Ir2La3PtZn3 (space group P-62m, no. 189) by DFT-r2SCAN -> volumetric mass density 10.44 g/cc, decomposition energy ΔE_d (compound minus competing phases) 10 meV/atom, energy of cohesion 4.78 eV per atom, electronic density of states at the Fermi level N(E_F) 0.53 per eV per atom
barium cerate (space group R-3, no. 148) by DFT-PBE -> volumetric mass density 5.73 g/cc, decomposition energy ΔE_d (compound minus competing phases) 46 meV/atom, energy of cohesion 6.24 eV per atom; vs expt.: BaCeO3 (tetragonal): density 6.363 g/cm³
DyReB2 (space group Pnma) by DFT-PBE -> volumetric mass density 12.12 g/cc, decomposition energy ΔE_d (compound minus competing phases) -11 meV/atom, electronic density of states at the Fermi level N(E_F) 0.14 per eV per atom
GaIrSc (space group Pnma, no. 62) by DFT-r2SCAN -> volumetric mass density 10.02 g/cc, energy of cohesion 5.60 eV per atom, electronic density of states at the Fermi level N(E_F) 0.50 per eV per atom
GaOSbSr (space group P63mc, no. 186) by DFT-r2SCAN -> volumetric mass density 5.16 g/cc, decomposition energy ΔE_d (compound minus competing phases) -45 meV/atom, energy of cohesion 4.16 eV per atom
B4Os5Zn (space group P-6m2, no. 187) by DFT-PBE -> volumetric mass density 15.60 g/cc, electronic density of states at the Fermi level N(E_F) 0.38 per eV per atom
Al2Ge2La (space group P-3m1, no. 164) by DFT-r2SCAN -> volumetric mass density 4.99 g/cc, decomposition energy ΔE_d (compound minus competing phases) -34 meV/atom, energy of cohesion 4.32 eV per atom, electronic density of states at the Fermi level N(E_F) 0.35 per eV per atom
AgS4VZn (space group I-4, no. 82) by r2SCAN+rVV10 -> volumetric mass density 3.90 g/cc, decomposition energy ΔE_d (compound minus competing phases) 105 meV/atom, energy of cohesion 3.81 eV per atom
AlCl6I (space group C2, no. 5) by rev-vdW-DF2 -> volumetric mass density 2.42 g/cc, decomposition energy ΔE_d (compound minus competing phases) 45 meV/atom; vs expt.: AlCl6I (monoclinic): density 2.64 g/cm³ (single crystal, X-ray density, single-crystal X-ray diffraction)
PPtRu (space group F-43m, no. 216) by DFT-r2SCAN -> volumetric mass density 12.57 g/cc, decomposition energy ΔE_d (compound minus competing phases) 30 meV/atom, energy of cohesion 5.66 eV per atom, electronic density of states at the Fermi level N(E_F) 0.32 per eV per atom
antiperovskite rubidium auride oxide by r2SCAN+rVV10 -> volumetric mass density 4.82 g/cc, decomposition energy ΔE_d (compound minus competing phases) 35 meV/atom, energy of cohesion 2.57 eV per atom
CrK2MnO4 (space group I-4, no. 82) by DFT-r2SCAN -> volumetric mass density 3.30 g/cc, decomposition energy ΔE_d (compound minus competing phases) 72 meV/atom, energy of cohesion 4.47 eV per atom
BrNaPbSe (space group P4/nmm, no. 129) by optB86b-vdW -> volumetric mass density 5.67 g/cc, decomposition energy ΔE_d (compound minus competing phases) 33 meV/atom
Ba2Sn (space group P63/mmc, no. 194) by DFT-r2SCAN -> volumetric mass density 5.19 g/cc, energy of cohesion 3.17 eV per atom, electronic density of states at the Fermi level N(E_F) 0.08 per eV per atom
NbC (space group P63/mmc) by DFT-r2SCAN -> volumetric mass density 7.77 g/cc, energy of cohesion 7.65 eV per atom, electronic density of states at the Fermi level N(E_F) 0.24 per eV per atom; vs expt.: NbC (cubic, Fm-3m): cohesive energy 8.17 eV per atom (atomization energy from thermochemical data at 298 K); NbC (face-centred cubic, Fm-3m): density 7.85 g/cm³ (theoretical density)
Ge2SiTe3 (space group P3m1, no. 156) by DFT-r2SCAN -> volumetric mass density 5.67 g/cc, energy of cohesion 3.14 eV per atom